Calculated properties

Compound, Symmetry, Case, Method, Remark, Result
CaLaCrWO6, #7, -, r2SCAN+U, -, energy above the ground-state hull 74 meV per atom; density 7.06 g cm⁻³
Ag2Au3Al2, #12, -, DFT (r2SCAN), -, imaginary part of the interband dielectric function at 0.5 eV 72; imaginary part of the interband dielectric function at 0.75 eV 43; imaginary part of the interband dielectric function at 1 eV 27; imaginary part of the interband dielectric function at 1.25 eV 22; imaginary part of the interband dielectric function at 1.5 eV 17; imaginary part of the interband dielectric function at 2 eV 18
Rb3CuF7, #127, -, DFT (r2SCAN), -, cell volume per atom 16.8 Å³ per atom
MgPb4Se5, #12, "Ga dopant on a Pb site (site 1 of 2), 1 in 12", PET-OMat-S (machine-learned potential), -, energy of substitution 0.69 eV
BaIn11Sn, #12, -, DFT (r2SCAN), -, Sn 5s orbital occupancy per atom 1.5; Sn 5s-band center vs. EF (occupied states) -6.62 eV; Sn 5p orbital occupancy per atom 2.5; Sn 5p-band center vs. EF (occupied states) -3.03 eV
Sr2TaIr4Ge3, #115, -, DFT (r2SCAN), -, Ta 5d orbital occupancy per atom 3.9; Ta 5d-band center vs. EF (occupied states) -3.22 eV; Ir 5d orbital occupancy per atom 8.2; Ir 5d-band center vs. EF (occupied states) -3.17 eV; Ge 4s orbital occupancy per atom 1.5; Ge 4s-band center vs. EF (occupied states) -9.57 eV
CaO2, #71, -, DFT (PBEsol), -, computed VBM–CBM gap 1.90 eV
HgInAsSe, #160, "(0001) facet, terminated by As over In", r2SCAN+rVV10, -, WF 5.79 eV
Cu2Pd3O8, #12, -, r2SCAN+U, -, density 6.62 g cm⁻³; energy above the convex hull of competing phases 34 meV per atom
Rb3UF7, #8, -, r2SCAN+U, -, abs(m_spin) on U (SOC) 1.58 Bohr magnetons; net spin moment with SOC 1.90 μB per formula unit
Sc4AsS4, #87, -, r2SCAN+rVV10, -, equilibrium crystal shape (ECS) elongation 1; flatness of the crystal's equilibrium form 1.29; surface area fraction of the dominant form on the equilibrium crystal shape 56 %; weighted surface energy γ̄ (Wulff shape) 0.79 J m⁻²; formation energy at a particle size of 5 nm -1.889 eV per atom; degree of sphericity of the equilibrium crystal habit 0.84
C12H8CdN10S2, #41, -, r2SCAN+rVV10, -, elastic constant C11 35.5 GPa; elastic constant C12 6.2 GPa; elastic constant C13 18.4 GPa; elastic constant C22 18.5 GPa; elastic constant C23 7.5 GPa; elastic constant C33 26.4 GPa
CaPd2Pt2Ag, #44, -, DFT (PBEsol), -, cell volume per atom 17.3 Å³ per atom
Ra2NiTe3O12, #166, -, hybrid DFT (HSE06), -, magnitude of the largest Ni magnetic moment within atomic spheres 1.73 Bohr magnetons
C18H20CuN6O14, #2, -, r2SCAN+rVV10, -, magnetization M 0.02 μ_B/atom
MoSeTe/MoTeSe bilayer, -, -, r2SCAN+rVV10 with HSE06 band edges, this method failed a lab check: barrier for holes, valence band offset ΔEv (positive if lower in MoSeTe) -0.683 eV
ZrIr2Ga, #123, -, hybrid DFT (HSE06), -, E_f -0.89 eV per atom
AlTa3N4, Pm-3m, -, DFT (r2SCAN), -, plasma energy ħω_p 8.90 eV; RMS Fermi velocity 8.44 ×10⁵ m/s; ρ·λ 5.49 ×10⁻¹⁶ Ω m²
Cu2CoAl2, #139, -, DFT (r2SCAN), -, density 6.208 g cm⁻³; avg. NN distance rNN 2.482 Å; cell length a 3.123 Å; lattice parameter c 13.17 Å; mean distance between the copper site and the 14 closest atoms 2.723 Å
Ni6GeSb, #123, -, DFT (r2SCAN), -, spectral reflectance R(λ) at 450 nm 53 %; spectral reflectance R(λ) at 550 nm 63 %; spectral reflectance R(λ) at 633 nm 68 %; spectral reflectance R(λ) at 650 nm 69 %
KYP2O7, #14, -, DFT (r2SCAN), -, DOS effective mass md* of the conduction band 0.56 m0; CB effective density of states at 300 K 1.1e+19 cm^-3; gap to the next-higher conduction band 0.91 eV; hole mass 5.5 m0; hole density-of-states effective mass 5.4 m0; effective density of states for holes at T = 300 K 3.1e+20 cm^-3
Ba2CrNpO6, #225, -, r2SCAN+U, -, E_f -3.10 eV per atom
Sr3In2P4, #58, at 300 K, r2SCAN+rVV10, -, 50% thermal conductivity accumulation frequency 44 cm^-1; 90% thermal conductivity accumulation frequency 111 cm^-1
Ca5Ga2Sb6, #55, hole carriers, HSE06 with spin–orbit coupling, -, maximum S²σ/τ at 300 K 10 ×10¹⁰ W/(m K² s); maximum S²σ/τ at 600 K 20 ×10¹⁰ W/(m K² s); maximum S²σ/τ at 900 K 23 ×10¹⁰ W/(m K² s)
CrPd6Au2, #136, -, DFT (r2SCAN), -, average Bader volume per Cr atom 10.6 Å3; average Bader volume per Pd atom 15.5 Å3; average Bader volume per Au atom 17.6 Å3
Fr2LiAcBr6, #225, -, r2SCAN+rVV10 shifted to the HSE06 gap, -, photon energy at which the direct absorption coefficient reaches 10 μm⁻¹ 6.02 eV; absorption coefficient at 589 nm from direct transitions 0.00 per μm; ideal solar cell efficiency for a 0.5 μm thick absorber with direct absorption only 0.0 %
LiNbPt2, #123, -1% biaxial strain in the (001) plane, PBEsol+DMFT, -, long-time d-shell moment in the paramagnet (maximum over sites) 0.112 Bohr magnetons; largest instantaneous d-shell magnetic moment 1.721 Bohr magnetons; mass enhancement m*/m 1.067
PtBi2–3C-SiC(001) interface, -, -, DFT (r2SCAN), -, interfacial energy 0.92 J m⁻²
In2CrTiF8, #2, -, r2SCAN+U+rVV10, -, computed minimum direct band gap 1.77 eV
Pd7Cd, Fm-3m, -, MACE-MPA-0 (machine-learned potential), -, cell volume per atom 16.0 Å³ per atom
Na2Al2Te3S, #5, -, r2SCAN+rVV10, -, effective mass of conduction electrons along a direction inclined 8° to the reciprocal lattice vector a* 0.23 m0; electron effective mass in a direction tilted 8 degrees from the c axis 0.31 m0; me* along b 0.43 m0
MgZrCl6, #163, -, hybrid DFT (HSE06), -, computed minimum direct band gap 4.88 eV; computed band gap in the presence of spin-orbit coupling 4.84 eV